Within DFT (r2SCAN), Cr3Cu2SbS8 in R-3m is found to have a cell volume V (hexagonal axes, Z = 3) of 755.9 Å³. BaTl2Te4 in P4/nbm was studied in DFT (r2SCAN), where its conventional cell volume equals 550.5 Å³ and its number of formula units Z equals 2. Ca3SeC3 in P-6m2 was studied in DFT (r2SCAN), where its unit cell volume (7 atoms) equals 132.9 Å³. Within r²SCAN+D4, SiTeS in P2_1/c is found to have a cell volume of 342.6 Å³, a number of formula units Z of 4 and a volume per atom of 28.55 Å³.